Simulation summary

When monoclinic Na2PuBr2Cl4 [C2/m, monoclinic] is calculated with r2SCAN+U, the volume magnetization μ0M is 0.17 T. When Sr3SnN [Pm-3m] is calculated with r2SCAN+rVV10, the volume magnetization μ0M is 0.033 T and the spin polarization ratio at the Fermi level is -36 %. We ran r2SCAN meta-GGA on tetragonal Ti2FeNi [P4/mmm, tetragonal] and found that its volume magnetization μ0M is 0.098 T and its spin polarization ratio at the Fermi level is -10 %. When triclinic Sb5(PO4)6 [P1, triclinic] is calculated with r2SCAN meta-GGA, the volume magnetization μ0M is 0.023 T. We ran r2SCAN meta-GGA on tetragonal V3CoNi12 [P4/mmm, tetragonal] and found that its volume magnetization μ0M is 0.11 T and its spin polarization ratio at the Fermi level is -84 %. When orthorhombic Ca2Y3Mg2 [Cmmm, orthorhombic] is calculated with r2SCAN meta-GGA, the volume magnetization μ0M is 0.017 T and the spin polarization ratio at the Fermi level is 10 %. We ran r2SCAN meta-GGA on CrAl10 [Fd-3m] and found that its volume magnetization μ0M is 0.073 T and its spin polarization ratio at the Fermi level is 15 %. We ran r2SCAN meta-GGA on tetragonal Ni9Sn2Ge [P4/mmm, tetragonal] and found that its volume magnetization μ0M is 0.034 T and its spin polarization ratio at the Fermi level is -54 %. We ran r2SCAN meta-GGA on Sc2Au17 [R-3m] and found that its volume magnetization μ0M is 0.030 T and its spin polarization ratio at the Fermi level is 7 %. We ran r2SCAN meta-GGA on tetragonal Nb4MoMn5 [P4/mmm, tetragonal] and found that its volume magnetization μ0M is 0.26 T and its spin polarization ratio at the Fermi level is 37 %. We ran r2SCAN meta-GGA on monoclinic NpPuN3 [C2/m, monoclinic] and found that its volume magnetization μ0M is 0.91 T and its spin polarization ratio at the Fermi level is 100 %. When LiV(SO4)2 [P1] is calculated with r2SCAN+U, the volume magnetization μ0M is 0.16 T. When La12Co6Cu [Im-3] is calculated with r2SCAN meta-GGA, the volume magnetization μ0M is 0.017 T and the spin polarization ratio at the Fermi level is -3 %. We ran r2SCAN meta-GGA on trigonal AcScRuO6 [P312, trigonal] and found that its volume magnetization μ0M is 0.18 T and its spin polarization ratio at the Fermi level is 100 %. We ran r2SCAN+rVV10 on trigonal GdYMn2Cl2 [P3m1, trigonal] and found that its volume magnetization μ0M is 0.58 T and its spin polarization ratio at the Fermi level is -2 %. We ran r2SCAN meta-GGA on cubic Ba2RuNbO6 [Fm-3m, cubic] and found that its volume magnetization μ0M is 0.088 T and its spin polarization ratio at the Fermi level is -100 %. We ran r2SCAN meta-GGA on orthorhombic Sc3HfCo4 [Pmmm, orthorhombic] and found that its volume magnetization μ0M is 0.14 T and its spin polarization ratio at the Fermi level is 41 %. We ran r2SCAN meta-GGA on tetragonal NaEuW2O8 [I-4, tetragonal] and found that its volume magnetization μ0M is 0.45 T. We ran r2SCAN meta-GGA on Cs2Zn3PuF12 [R-3m] and found that its volume magnetization μ0M is 0.16 T. We ran r2SCAN+rVV10 on C12H12N10NiO4S2 [P-1] and found that its volume magnetization μ0M is 0.052 T. We ran r2SCAN+U on monoclinic CaCoTeO6 [Cc, monoclinic] and found that its volume magnetization μ0M is 0.11 T. We ran r2SCAN+U on orthorhombic CaMg14CrO16 [Pmmm, orthorhombic] and found that its volume magnetization μ0M is 0.15 T. We ran r2SCAN meta-GGA on rhombohedral MgFe3Rh4 [R-3m, rhombohedral] and found that its volume magnetization μ0M is 1.46 T and its spin polarization ratio at the Fermi level is -46 %. We ran r2SCAN meta-GGA on SbP4O12 [P21] and found that its volume magnetization μ0M is 0.046 T.